First-principles data

formula, symmetry, functional, remark, energy of formation [eV per atom]
cubic Sc3PbO, Pm-3m, SCAN, -, -1.57
W3Si4As2, I4/mmm, r2SCAN+rVV10, -, -0.12
monoclinic KSrMnBr5, C2/c, r2SCAN+U+rVV10, -, -1.81
hexagonal LiMgTi2TaC2O3, P6_3mc, r²SCAN, -, -2.06
tetragonal Rh5Zn2Sn, I4/mmm, r²SCAN, -, -0.34
cubic SrAu4Sn12, Im-3, r²SCAN, -, -0.19
tetragonal zirconium silicon sulfide (ZrSiS), P4/nmm, PBE+D3, -, -1.36
Sc4ZrN5, Immm, r²SCAN, -, -2.17
Ti6PtIn, Pm-3, MS-B86bl, -, -0.42
trigonal Sr2MnZnO2Se2, P3m1, r²SCAN, -, -2.06
tetragonal ZrMn2Ga3, P4/mmm, MACE-MPA-0 (machine-learned potential), doubtful: it relaxed to a cell whose proportions differ from the given one's by over 8%, -0.29
tetragonal Sr2YPt4Sn3, P-4m2, r²SCAN, -, -0.94
tetragonal Sr2Pt4Sn3Ge, P-4m2, r²SCAN, -, -0.82
hexagonal Nb3Sb2S6, P6_3/mcm, r²SCAN, -, -0.99
K11In6Bi9, P-1, r2SCAN+rVV10, -, -0.47
orthorhombic YNi3Si2, Cmmm, LDA, doubtful: it includes the strain energy of another functional's geometry, -0.77